First-principles data

## hexagonal Ti₇Ge in P-6m2
r2SCAN results
unit cell volume (Z = 3): 403.7 Å³

## tetragonal Ga₂HfZrSe₂ in P4mm
r2SCAN+rVV10 results
cell volume (6 atoms): 113.5 Å³